DFT results

Task: estimate the r2SCAN+rVV10 with HSE06 band edges result for WSe2 (0001) (P63/mmc) on top of MgTe (10-10) (P63mc).
Answer: Ev(WSe2) - Ev(MgTe) 0.552 eV and Ec(WSe2) - Ec(MgTe) -1.15 eV

Task: estimate the r2SCAN+rVV10 with HSE06 band edges result for Sr3P2O8 (0001) (R-3m) on top of ZnO (10-10) (P63mc).
Answer: Ev(Sr3P2O8) - Ev(ZnO) -0.41 eV and Ec(Sr3P2O8) - Ec(ZnO) 4.61 eV